When free carriers (electrons) in gamma-InSe [R3m] is calculated with r2SCAN+SOC, the thermopower S with 1e+18 carriers/cm³ at room temperature is -228 μV K⁻¹, the thermopower S with 1e+19 carriers/cm³ at room temperature is -79 μV K⁻¹ and the thermopower S with 1e+20 carriers/cm³ at room temperature is -22 μV K⁻¹.
We ran HSE06+SOC on free carriers (electrons) in NbLi3O4 [Pmn2_1] (remark: The electrons are so heavy that they may hop rather than move in bands, which the calculation assumes) and found that its thermopower S with 1e+18 carriers/cm³ at room temperature is -728 μV K⁻¹, its thermopower S with 1e+19 carriers/cm³ at room temperature is -530 μV K⁻¹, its thermopower S with 1e+20 carriers/cm³ at room temperature is -333 μV K⁻¹ and its thermopower S with 1e+21 carriers/cm³ at room temperature is -150 μV K⁻¹.